| Formula | Symmetry | System | Functional | Remark | Result |
|---|---|---|---|---|---|
| ZrCaSb | P4/nmm | - | r2SCAN+rVV10 | - | Drude plasma frequency 2.68 eV; rms Fermi velocity ⟨v_F²⟩^(1/2) 5.20 ×10⁵ m/s; bulk resistivity × electron mean free path 35.8 ×10⁻¹⁶ Ω m²; lowest plasma frequency ωp 0.57 eV; maximum plasma frequency 3.26 eV; product of bulk resistivity and mean free path (ρ0λ) along the optimal axis 24.2 ×10⁻¹⁶ Ω m² |
| Y4CNS2 | P2/m | - | r²SCAN | - | Drude plasma frequency 4.07 eV; rms Fermi velocity ⟨v_F²⟩^(1/2) 7.60 ×10⁵ m/s; bulk resistivity × electron mean free path 22.7 ×10⁻¹⁶ Ω m²; lowest plasma frequency ωp 3.82 eV; maximum plasma frequency 4.23 eV; product of bulk resistivity and mean free path (ρ0λ) along the optimal axis 21.5 ×10⁻¹⁶ Ω m² |
| C13H13N | P21 | - | r2SCAN+SOC | - | valence-band spin splitting Δv 0.00 meV; conduction-band spin splitting 0.00 meV |
| IrRu5Sc6 | Immm | - | r²SCAN | - | bulk modulus 157 GPa |
| NbCrO5 | P21/c | - | r2SCAN+U+rVV10 | - | formation energy -2.3 eV atom⁻¹ |
| C12H12Cu2N2O10 | P-1 | - | r2SCAN+rVV10 shifted to the HSE06 gap | - | calculated absorption onset energy minus bandgap 0.40 eV; direct absorption edge (α = 10 μm⁻¹) 2.98 eV; linear absorption coefficient (direct transitions, 589 nm) 0.00 per μm; ideal PCE at 0.5 μm absorber thickness (direct transitions only) 6.3 % |
| Ti3Ba4O10 | Fmm2 | C substitutional on O, Wyckoff 8d, x = 0.24, y = 0, z = 0.27 | HSE | further charges may be stable | charge-state transition level (+4/0) referenced to the VBM 2.69 eV; charge-state transition level (+4/0) under the CBM 1.15 eV; charge-state transition level (0/-2) referenced to the VBM 2.77 eV; charge-state transition level (0/-2) under the CBM 1.07 eV |
| Zn2Ge3O8 | P4332 | - | r²SCAN | - | wavenumber of the most intense infrared band 539 cm⁻¹; integrated IR intensity (strongest peak) 2400 km/mol; infrared intensity sum 8381 km/mol; highest polar LO phonon frequency 778 cm⁻¹ |
| Cu4NiBa5 | Cmcm | (010) surface plane, without spin polarization | r²SCAN | - | surface energy per unit area 0.2 J/m² |
| AuOF | R-3 | F monovacancy, equilibrated with the crystal's decomposition phases | r2SCAN with HSE06 band edges | - | formation energy E_f of the defect with charge +1 for a Fermi level at the top of the valence band -0.39 eV; formation energy E_f of the defect with charge 0 for a Fermi level at the top of the valence band 1.05 eV; formation energy E_f of the defect with charge -1 for a Fermi level at the top of the valence band 3.76 eV |
| AlCa3AsO3 | P63/mmc | - | HSE | - | calculated band gap 1.6 eV |
| SrPdPtIn2 | P4/nmm | - | r²SCAN | - | absorption cross section per unit volume of a small sphere in water from 400 to 700 nm 31 μm²/μm³; absorption cross section per unit volume of a small sphere in water from 700 to 1350 nm 5.1 μm²/μm³ |
| AuLaSr | Cmcm | - | r²SCAN | - | Vzz(Sr) 1.25 ×10²¹ V/m²; electric field gradient asymmetry η at the strontium nucleus 0.47; magnitude of CQ(Sr) 9.21 MHz; frequency of the uppermost Sr NQR line 1.51 MHz; electric field gradient asymmetry η at the lanthanum nucleus 0.99 |
| AgIn0.233Rh0.767O2 | R-3m | disordered solid solution | HSE | - | calculated Eg^SOC 2.44 eV; calculated minimum direct energy gap 2.88 eV; calculated bowing parameter b of the energy gap 0.35 eV |
| AlGaZn3N4 | Cc | Ge substitutional on Al, x_Ge = 25% | r²SCAN | - | cell parameter a 14.47 angstrom; b-axis length 6.437 angstrom; c-axis lattice parameter 5.634 angstrom; average of the 4 shortest interatomic distances from the doping site 1.888 angstrom; volume change per atom 1.024 % |
| Bi2AgSc | P4/mmm | - | r²SCAN | - | imaginary part of the dielectric constant due to interband transitions at 3 eV 12; imaginary part of the dielectric constant due to interband transitions at 5 eV 8.1 |
| Al2Ni2Si | P-3m1 | - | r²SCAN | - | interband ε2 averaged over 800–2500 nm 12 |
| NiMgAgF6 | C2/c | - | HSE | - | calculated band gap 2.0 eV |
| tetragonal strontium molybdate(VI) | - | - | DD-RSH-CAM | - | calculated band gap 7.0 eV |
| UTlK2Cl6 | C2/m | - | r2SCAN+U | - | Vzz(K) -0.99 ×10²¹ V/m²; electric field gradient asymmetry η at the potassium nucleus 0.69; magnitude of CQ(K) 1.44 MHz; frequency of the uppermost K NQR line 0.778 MHz; Vzz(Tl) -3.81 ×10²¹ V/m²; electric field gradient asymmetry η at the thallium nucleus 0.71 |
| V3WMn4 | Pmmm | - | r²SCAN | - | G 81.0 GPa; tensile modulus 193 GPa; Poisson ratio (ν) 0.19; density 8.57 g/cm3; bulk modulus B 104 GPa; universal elastic anisotropy index 0.03 |
| Fe2BaSe3 | Pmc21 | absolute temperature 300 K | r2SCAN+rVV10 | - | size of cubic forces relative to harmonic forces in per cent for classical thermal motion 21; four-phonon scattering as a percentage of all scattering of heat-carrying phonons 21; coherences' conductivity κC as a percentage of total lattice thermal conductivity 27 |
| AlCuGeS4 | I-4 | - | r²SCAN | signs depend on the cell's orientation | d14 coefficient -1.6 pC/N; d15 coefficient 2.0 pC/N; d31 coefficient 1.6 pC/N; d36 coefficient -4.6 pC/N |
| Al0.5Ga0.5Sb/Al0.8125Ga0.1875Sb on InAs0.9375Sb0.0625(001) | - | - | HSE06+SOC | - | CBO (Al0.8125Ga0.1875Sb relative to Al0.5Ga0.5Sb) 0.0519 eV; VBO (Al0.5Ga0.5Sb relative to Al0.8125Ga0.1875Sb) 0.142 eV; calculated band gap Eg of Al0.5Ga0.5Sb 1.19 eV; calculated band gap Eg of Al0.8125Ga0.1875Sb 1.38 eV |